DFT results

zirconia in Pca2_1 was studied in r2SCAN meta-GGA (remark: signs depend on the cell's orientation), where its ionic contribution to the electro-optic coefficient r13 equals 8.35 pm/V, its ionic contribution to the electro-optic coefficient r33 equals -6.90 pm/V, its ionic contribution to the electro-optic coefficient r23 equals 2.42 pm/V, its ionic contribution to the electro-optic coefficient r51 equals 1.28 pm/V and its ionic contribution to the electro-optic coefficient r42 equals 0.87 pm/V.
Within r2SCAN meta-GGA, VZn2IO7 in Pc (remark: signs depend on the cell's orientation) is found to have an ionic contribution to the electro-optic coefficient r51 of -3.83 pm/V, an ionic contribution to the electro-optic coefficient r42 of -2.17 pm/V, an ionic contribution to the electro-optic coefficient r23 of -2.21 pm/V, an ionic contribution to the electro-optic coefficient r33 of -2.07 pm/V, an ionic contribution to the electro-optic coefficient r31 of -1.72 pm/V and an ionic contribution to the electro-optic coefficient r21 of 1.49 pm/V.
C5H8LiNO4 in P1 was studied in r²SCAN and r²SCAN+rVV10 (remark: signs depend on the cell's orientation), where its ionic contribution to the electro-optic coefficient r22 equals 1.39 pm/V, its ionic contribution to the electro-optic coefficient r32 equals -1.17 pm/V, its ionic contribution to the electro-optic coefficient r31 equals -1.08 pm/V, its ionic contribution to the electro-optic coefficient r63 equals 0.74 pm/V, its ionic contribution to the electro-optic coefficient r11 equals 0.74 pm/V and its ionic contribution to the electro-optic coefficient r21 equals 0.39 pm/V.
Mo3Se4S2 in P3m1 was studied in r²SCAN and r²SCAN+rVV10 (remark: signs depend on the cell's orientation), where its ionic contribution to the electro-optic coefficient r33 equals 0.04 pm/V, its ionic contribution to the electro-optic coefficient r51 equals -0.04 pm/V, its ionic contribution to the electro-optic coefficient r22 equals 0.04 pm/V and its ionic contribution to the electro-optic coefficient r13 equals 0.00 pm/V.
AlNaP2S6 in Fdd2 was studied in r2SCAN meta-GGA (remark: signs depend on the cell's orientation), where its ionic contribution to the electro-optic coefficient r13 equals 0.20 pm/V, its ionic contribution to the electro-optic coefficient r33 equals -0.27 pm/V, its ionic contribution to the electro-optic coefficient r23 equals 0.83 pm/V, its ionic contribution to the electro-optic coefficient r51 equals 0.06 pm/V and its ionic contribution to the electro-optic coefficient r42 equals 0.10 pm/V.
Within r2SCAN meta-GGA, RuSi4P4 in P1 (remark: signs depend on the cell's orientation) is found to have an ionic contribution to the electro-optic coefficient r22 of 0.17 pm/V, an ionic contribution to the electro-optic coefficient r11 of 0.11 pm/V, an ionic contribution to the electro-optic coefficient r32 of 0.28 pm/V, an ionic contribution to the electro-optic coefficient r12 of 0.25 pm/V, an ionic contribution to the electro-optic coefficient r33 of 0.08 pm/V and an ionic contribution to the electro-optic coefficient r23 of 0.02 pm/V.
Within r²SCAN and r²SCAN+rVV10, Rb2S3 in Cmc21 (remark: signs depend on the cell's orientation) is found to have an ionic contribution to the electro-optic coefficient r33 of -0.03 pm/V, an ionic contribution to the electro-optic coefficient r51 of 0.51 pm/V, an ionic contribution to the electro-optic coefficient r13 of 0.31 pm/V, an ionic contribution to the electro-optic coefficient r42 of 0.52 pm/V and an ionic contribution to the electro-optic coefficient r23 of 0.09 pm/V.
Al2Cu2Se3S in C2 was studied in r2SCAN meta-GGA (remark: signs depend on the cell's orientation), where its ionic contribution to the electro-optic coefficient r63 equals -0.40 pm/V, its ionic contribution to the electro-optic coefficient r52 equals -0.35 pm/V, its ionic contribution to the electro-optic coefficient r43 equals -0.44 pm/V, its ionic contribution to the electro-optic coefficient r41 equals -0.26 pm/V, its ionic contribution to the electro-optic coefficient r12 equals 0.60 pm/V and its ionic contribution to the electro-optic coefficient r32 equals -0.37 pm/V.